1. ScGeNbO6 [P4_2nm, #102]: DFT-r2SCAN hole mass (in the ab plane) 1.8 m_e, hole mass (along c) 2.3 m_e
2. Rb4PoO4 [P-1]: DFT-r2SCAN hole mass (at 17° from c) 8.6 m_e, hole mass (at 16° from the normal to the ac plane) 28 m_e, hole mass (at 14° from a) 46 m_e
3. PtTiS4 [P2/m]: r²SCAN+rVV10 hole mass (at 9° from [101]) 0.98 m_e, hole mass (along b) 1.4 m_e, hole mass (at 10° from [10−1]) 1.5 m_e
4. InSrLiF6 [P312, #149]: DFT-r2SCAN hole mass (in the ab plane) 11 m_e, hole mass (along c) 19 m_e
5. Fe2KCsCl8 [C2/m, #12]: r²SCAN+U+rVV10 hole mass (at 10° from the normal to the bc plane) 2.2 m_e, hole mass (along b) 4.4 m_e, hole mass (at 10° from c) 11 m_e
6. Ca6N2Te3 [R-3c]: r²SCAN+rVV10 hole mass (in the ab plane) 1.1 m_e, hole mass (along c) 0.30 m_e
7. KNd(SO4)2 [P-1]: DFT-r2SCAN hole mass (at 11° from a) 5.1 m_e, hole mass (at 14° from [01−1]) 33 m_e
8. CaSbO2Br [P2_1/m, #11]: DFT-r2SCAN hole mass (at 11° from [10−1]) 0.77 m_e, hole mass (along b) 1.2 m_e, hole mass (at 19° from [101]) 1.6 m_e